With DFT (r2SCAN), we obtain for LaNi3Ge2(0001) surface (space group P63/mmc) (remark: on the La side of (0001), next to La) an EFS(H2 dissociation, adjacent fragments, r²SCAN) of -1.83 eV.